Ba6N3Se in P21/m / r2SCAN+rVV10 / spin polarisation of the current: 27 %